First-principles data

Q: What does PBE give for MgCo6Ge6 (P6/mmm)?
A: The volume of the unit cell (Z = 1) is 171.4 Å³ and the volume per atom is 13.19 Å³.

Q: What does N12 give for IrBaGeO6 (P312)?
A: The volume of the unit cell (Z = 1) is 129.7 Å³.

Task: estimate the PET-OMAD-S (machine-learned potential) result for InGaBN3 (P3m1).
Answer: volume of the unit cell 64.78 Å³ and number of formula units Z 1

Task: estimate the r2SCAN result for Sn4PdO10 (Pmn21).
Answer: volume of the unit cell 352.8 Å³ and number of atoms in the cell 30